With derived from our DFT code (r2SCAN) and from harmonic phonons (PBEsol), we obtain for UMoB4 (P6/mmm) a harmonic volumetric specific heat at 298 K calculated with PBEsol of 2.76 MJ/(m³·K).

Calculations on NaLiF2 (R-3m) with derived from our DFT code (r2SCAN) and from harmonic phonons (PBEsol) yield a harmonic volumetric specific heat at 298 K calculated with PBEsol of 3.61 MJ/(m³·K).

With derived from VASP (r2SCAN) and from harmonic phonons (PBEsol), we obtain for AlB2 (P6/mmm) a harmonic volumetric specific heat at 298 K calculated with PBEsol of 3.12 MJ/(m³·K).

Calculations on GaF3 (R-3c) with derived from ABINIT (r2SCAN) and from harmonic phonons (PBEsol) yield a harmonic volumetric specific heat at 298 K calculated with PBEsol of 2.94 MJ/(m³·K).

Calculations on HoB2 (P6/mmm) with derived from VASP (r2SCAN) and from harmonic phonons (PBEsol) yield a harmonic volumetric specific heat at 298 K calculated with PBEsol of 2.50 MJ/(m³·K).

With derived from VASP (r2SCAN) and from harmonic phonons (PBEsol), we obtain for TbB2 (P6/mmm) a harmonic volumetric specific heat at 298 K calculated with PBEsol of 2.47 MJ/(m³·K).

With derived from VASP (r2SCAN) and from harmonic phonons (PBEsol), we obtain for Fe2HoBaO5 (P4/mmm) a harmonic volumetric specific heat at 298 K calculated with PBEsol of 2.80 MJ/(m³·K).